Calculated properties

PBEsol gives KInO2 [No. 194] a cell volume of 114.9 Å³, a number of formula units Z of 2 and a volume per atom of 14.37 Å³.
r2SCAN gives TiCuZnGa [No. 47] a cell volume (Z = 1) of 56.60 Å³.
r2SCAN predicts that Li5FePd6 [No. 71] has a volume of the unit cell of 314.9 Å³ and a number of formula units Z of 2.
HSE06 gives RbLaSe4 [No. 125] a unit cell volume (12 atoms) of 366.1 Å³.
r2SCAN predicts that AuGeBi [P3m1] has a cell volume of 72.17 Å³ and a number of atoms in the cell of 3.
HSE06 predicts that TlSbSeTe [No. 160] has a unit cell volume (hexagonal axes, Z = 3) of 377.5 Å³.
r²SCAN+rVV10 predicts that fluoborite (Mg3(BO3)F3) has a conventional cell volume (Z = 2) of 205.8 Å³ and a volume per atom of 10.29 Å³.
rev-vdW-DF2 gives TaSn2S2Se4 [C2/m] a unit cell volume of 438.4 Å³ and a number of atoms in the cell of 18.
r2SCAN gives V6MnGe [No. 200] a volume of the conventional unit cell of 104.7 Å³, a number of atoms in the cell of 8 and a volume per atom of 13.09 Å³.
r2SCAN predicts that MoPt5 [No. 189] has a unit cell volume of 91.52 Å³, a number of formula units Z of 1 and a volume per atom of 15.25 Å³.
r²SCANh predicts that Li2BaSrP2 [No. 164] has a conventional cell volume of 142.7 Å³ and a number of formula units Z of 1.
r2SCAN predicts that Ca4ScN3 [No. 166] has a cell volume V (hexagonal axes, Z = 3) of 478.8 Å³.
r²SCAN+rVV10 predicts that Zr2AlN MAX phase has a volume of the conventional unit cell (8 atoms) of 130.5 Å³.
PBEsol gives ZrMn6AlIn4Sn [No. 187] a cell volume V of 212.1 Å³ and a number of atoms in the cell of 13.
r2SCAN predicts that LaNi2Sn2 [No. 129] has a conventional cell volume of 203.1 Å³ and a number of formula units Z of 2.
SG4 gives Sc4In2AsTe [Cmmm] a cell volume V (Z = 2) of 373.6 Å³.